Computed values

r2SCAN+rVV10 with HSE06 band edges predicts that an InGaP₂(112) [P-4m2] [zincblende (110)]/ScPtSb(110) [F-43m] junction has a ΔEv (InGaP₂ relative to ScPtSb) of -1.09 eV and a ΔEc (InGaP₂ relative to ScPtSb) of -0.08 eV.